First-principles data

compound & symmetry & theory & remark & result \\
\hline
Al4Co & C2/m & DFT (PBEsol) & - & volume of the unit cell (Z = 2) 146.4 Å³ \\
orthorhombic intermetallic TiPtAu$_{7}$ & Imm2 & r2SCAN meta-GGA & - & cell volume (18 atoms) 309.4 Å³ \\
TlPtAsO6 & P312 & r2SCAN meta-GGA & - & volume of the conventional unit cell 105.6 Å³; number of formula units Z 1 \\
monoclinic intermetallic TaNbW$_{2}$ & Pm & DFT (PBE) & - & conventional cell volume 67.91 Å³; number of formula units Z 1; volume per atom 16.98 Å³ \\
double perovskite Ba$_{2}$ScNbO$_{6}$ & - & DFT (PBE) & - & conventional cell volume 571.1 Å³; number of formula units Z 4 \\
tetragonal iron thallium phosphide (Fe$_{2}$TlP$_{2}$) & I4/mmm & r2SCAN meta-GGA & - & unit cell volume (Z = 2) 194.4 Å³ \\
Ba2CaB2Te2Se4 & P-1 & DFT (PBEsol) & - & cell volume V 314.9 Å³; number of atoms in the cell 11; volume per atom 28.63 Å³ \\
trigonal intermetallic SrMgIn$_{2}$Zn$_{2}$ & P$\bar{3}$m1 & PET-OMAD-S (machine-learned potential) & - & unit cell volume (6 atoms) 138.1 Å³ \\
orthorhombic nickel ruthenium silicide (Ni$_{5}$Ru$_{3}$Si$_{12}$) & C222 & MACE-MPA-0 (machine-learned potential) & - & volume of the conventional unit cell 525.6 Å³; number of formula units Z 2; volume per atom 13.14 Å³ \\
Ti5In11 & P4mm & DFT (PBEsol) & - & unit cell volume 318.7 Å³; number of formula units Z 1; volume per atom 19.92 Å³ \\
trigonal ruthenium iridium nickel silicide (RuIr$_{3}$Ni$_{2}$Si$_{3}$) & P3m1 & r2SCAN meta-GGA & - & cell volume (9 atoms) 128.1 Å³; volume per atom 14.24 Å³ \\
tetragonal yttrium iron silicide (YFeSi) & P4/nmm & r2SCAN meta-GGA & - & unit cell volume 105.4 Å³; number of formula units Z 2 \\
YGe & F-43m & r2SCAN meta-GGA & - & unit-cell volume 276.5 Å³; number of atoms in the cell 8; volume per atom 34.57 Å³ \\
monoclinic intermetallic Rb$_{3}$NaAu$_{2}$Bi$_{2}$ & Pm & PET-MAD-S 1.6 (machine-learned potential) & - & unit cell volume 290.2 Å³; number of formula units Z 1 \\
monoclinic gold sodium telluride (AuNaTe$_{4}$) & P2/c & r2SCAN meta-GGA & - & unit cell volume 401.6 Å³; number of formula units Z 2 \\
rhombohedral cesium lanthanum chloride (Cs$_{3}$LaCl$_{6}$) & R$\bar{3}$c & HSE06 hybrid DFT & - & unit-cell volume (hexagonal axes, 60 atoms) 2577 Å³; volume per atom 42.95 Å³ \\
bcc Ar & Im$\bar{3}$m & HSE06+D3 & doubtful: two programs disagree under rVV10 & unit cell volume (2 atoms) 85.66 Å³; volume per atom 42.83 Å³ \\
rhombohedral indium copper selenide (InCuSe$_{2}$) & R$\bar{3}$m & DFT (PBEsol) & - & cell volume (hexagonal axes) 313.0 Å³; number of formula units Z 3 \\
triclinic Cd$_{2}$SiGePAs$_{3}$ & P1 & r2SCAN meta-GGA & - & volume of the unit cell (8 atoms) 190.9 Å³ \\
orthorhombic calcium cadmium oxide (Ca$_{4}$CdO$_{5}$) & Immm & MACE-MPA-0 (machine-learned potential) & - & unit cell volume 279.5 Å³; number of atoms in the cell 20 \\
tetragonal zinc lead oxide (ZnPb$_{3}$O$_{4}$) & P4mm & PBE+D3 & - & unit cell volume (8 atoms) 148.3 Å³; volume per atom 18.54 Å³ \\
triclinic silver magnesium vanadium fluoride (Ag$_{24}$Mg$_{7}$VF$_{48}$) & P$\bar{1}$ & r2SCAN meta-GGA & - & volume of the conventional unit cell 1061 Å³; number of atoms in the cell 80 \\
Cu2CdGeSe2Te2 & Fmm2 & PET-OMat-S (machine-learned potential) & - & volume of the unit cell (32 atoms) 851.8 Å³ \\
tetragonal hafnium oxide (HfO$_{2}$) & I4/m & DFT (PBEsol) & - & volume of the conventional unit cell 336.8 Å³; number of atoms in the cell 24 \\
tetragonal intermetallic HfAg$_{5}$ & P4/mmm & HSE06 hybrid DFT & - & volume of the unit cell 110.4 Å³; number of atoms in the cell 6 \\
trigonal indium gallium nitride (In$_{2}$GaN$_{3}$) & P$\bar{3}$m1 & PET-OMAD-S (machine-learned potential) & - & conventional cell volume (6 atoms) 69.20 Å³ \\
tetragonal NaCuHgSnSe$_{4}$ & I$\bar{4}$ & vdW-DF-C09 & - & unit cell volume (16 atoms) 443.9 Å³ \\
cubic nickel aluminum germanide (NiAlGe) & F$\bar{4}$3m & PET-OMat-S (machine-learned potential) & - & unit cell volume 180.9 Å³; number of formula units Z 4 \\
AuBe5-type ZrNi$_{5}$ & F$\bar{4}$3m & r2SCAN meta-GGA & - & cell volume (24 atoms) 293.5 Å³ \\
La3PtSn3 & Pmmn & r2SCAN meta-GGA & - & volume of the conventional unit cell 417.2 Å³; number of formula units Z 2; volume per atom 29.80 Å³ \\
trigonal intermetallic Y$_{3}$PdAg$_{2}$ & P$\bar{3}$m1 & DFT (PBEsol) & - & unit cell volume (6 atoms) 133.3 Å³ \\
Ti2InC & R3m & HSE06 hybrid DFT & - & volume of the unit cell (hexagonal axes) 178.2 Å³; number of formula units Z 3; volume per atom 14.85 Å³ \\